Calculated properties

| Compound | Space group | Functional | Result |
|---|---|---|---|
| Pt₂Ge₃Se₅ | #166 | r2SCAN | volume of the unit cell (hexagonal axes) 597.0 Å³; number of atoms in the cell 30; volume per atom 19.90 Å³ |
| Pb₂SSe | #166 | PBEsol | volume of the unit cell (hexagonal axes) 1296 Å³; number of formula units Z 12 |